Al₁₁PtY (space group C2/m) by r²SCAN -> energy of formation -0.28 eV per atom
SnBeF₆ (space group R3̄) by r²SCAN -> energy of formation -2.91 eV per atom
InPdLa (space group P6̄m2) by SCAN+rVV10 -> energy of formation -0.83 eV per atom
AlIn₇Sb₈ (space group Pmm2) by OFR2 (remark: doubtful: it includes the strain energy of another functional's geometry) -> energy of formation 0.00 eV per atom
Al₆ZnCuLa₂ (space group P4mm) by r²SCAN -> energy of formation -0.50 eV per atom
Ti2ZnGa5 (space group Cmmm) by HSE -> energy of formation -0.33 eV per atom
Al₂AuNaSe₄ (space group I4̄) by PBEsol+D4 -> energy of formation -0.66 eV per atom
Bi₂HoK₃Se₆ (space group C2/m) by r2SCAN+rVV10 -> energy of formation -1.30 eV per atom
C11H12N4O (space group C2/c) by r2SCAN+rVV10 -> energy of formation -0.14 eV per atom
TlCd₅O₇H₆F₅ (space group Pm) by r2SCAN+rVV10 -> energy of formation -1.58 eV per atom
MgRuSb (space group Pnma) by r²SCAN -> energy of formation -0.26 eV per atom
SnPbGa₂Rb₂ (space group P4mm) by TM (remark: doubtful: it includes the strain energy of another functional's geometry) -> energy of formation -0.16 eV per atom
Ta₂O₁₁Se₂ (space group R3̄m) by r2SCAN+rVV10 -> energy of formation -1.76 eV per atom
AlPd₄La (space group Cmmm) by r²SCAN -> energy of formation -0.88 eV per atom
Mg3B4O (space group P-3m1) by r²SCAN -> energy of formation -0.88 eV per atom
Mo₃SnO₈ (space group P3m1) by HSE -> energy of formation -1.85 eV per atom
Lu₃MgO (space group Pmmm) by rVV10 (remark: doubtful: it includes the strain energy of another functional's geometry) -> energy of formation -1.13 eV per atom
Ti₄Se₃Te₅ (space group Cm) by r2SCAN+rVV10 -> energy of formation -0.89 eV per atom
PtIrLa (space group P6̄m2) by GGA-PBEsol -> energy of formation -0.70 eV per atom
In0.938Mo0.062P (space group F-43m), random alloy by r2SCAN+rVV10 -> energy of formation -0.29 eV per atom
VO (space group R-3m), started as C2/m by HSE -> energy of formation -1.71 eV per atom [measured: VO (face-centred cubic, NaCl type, Fm-3m): formation enthalpy = -432 kJ/mol (298 K)]
SnHfZrSe₆ (space group P3m1) by LDA -> energy of formation -1.00 eV per atom
InCo (space group Pm3̄m) by HSE (remark: doubtful) -> energy of formation 0.06 eV per atom
NiAuSb (space group F4̄3m) by GGA-PBEsol -> energy of formation -0.10 eV per atom
Ru₆WTa₅ (space group Immm) by HSE -> energy of formation -0.50 eV per atom
PaTl₂K₃Se₆ (space group C2/m) by r2SCAN+rVV10 -> energy of formation -1.15 eV per atom
V₂Mn₂BaO₈ (space group I4₁/acd) by r2SCAN+U -> energy of formation -2.59 eV per atom
RbCa2ReN4 (space group Pmn21) by r²SCAN -> energy of formation -0.89 eV per atom
Sr₆AsP₂At₃ (space group C2/m), C2/m atomic arrangement with 33% mixed pairs by HSE -> energy of formation -1.64 eV per atom
RaSe₂S (space group P4̄2₁m) by r2SCAN+rVV10 -> energy of formation -1.18 eV per atom
Ca2MgNBi (space group P4/mmm) by MS1 -> energy of formation -0.86 eV per atom
InNaSbH (space group P6₃mc) by GGA-PBEsol -> energy of formation -0.17 eV per atom